Computed values

[r2SCAN+U] manganese(II) carbonate (MnCO₃) (P2/c): total magnetic moment = 0.00 μB per formula unit